Simulation summary

With r²SCAN, we obtain for InNTi$_{3}$ (Pm$\bar{3}$m, cubic) (under biaxial strain of -1.2% in the (111) plane) a strain-induced change in total energy of 1.514 meV atom⁻¹ and a ⟨σ$_{∥}$⟩ (tension positive) of -1.868 GPa.